rhombohedral ordered In0.6Ga0.4P0.8As0.2 (No. 160); DFT (LDA); volume of the unit cell (hexagonal axes) 706.3 Å³; number of atoms in the cell 30
BaCaSiO4 (P212121); DFT-r2SCAN; volume of the unit cell (Z = 4) 390.3 Å³; volume per atom 13.94 Å³
tetragonal La-Ag-Au-Ga compound LaAgAuGa2 (No. 129); MACE-MPA-0 (machine-learned potential); volume of the unit cell (10 atoms) 217.6 Å³; volume per atom 21.76 Å³
cubic GeSe (No. 216); rev-vdW-DF2; volume of the unit cell (Z = 4) 249.9 Å³
HfTiSb (P4/nmm); DFT (LDA); volume of the unit cell 114.7 Å³; number of atoms in the cell 6
Mg(SCN)2 (C2/m); DFT-r2SCAN; volume of the unit cell 257.5 Å³; number of atoms in the cell 14
rhombohedral Al3PO7 (No. 160); DFT-PBEsol; volume of the unit cell (hexagonal axes) 336.5 Å³; number of atoms in the cell 33
tetragonal Mn-Fe compound MnFe (No. 123); MACE-MPA-0 (machine-learned potential); volume of the unit cell 21.53 Å³; number of formula units Z 1